First-principles data

Crystal  Space group  Functional  Result
famatinite-type In$_{0.25}$Ga$_{0.75}$P  I$\bar{4}$2m, no. 121  HSE06+D3  volume of the conventional unit cell (16 atoms) 333.9 Å³
bcc Mo  -  r2SCAN+rVV10  unit-cell volume (2 atoms) 31.03 Å³
ordered Na$_{0.75}$Li$_{0.25}$Se  Amm2, no. 38  DFT-HSE06  unit-cell volume 474.4 Å³; number of atoms in the cell 16
Na$_2$KSbF$_6$  R3, no. 146  DFT-r2SCAN  cell volume V (hexagonal axes) 459.0 Å³; number of formula units Z 3; volume per atom 15.30 Å³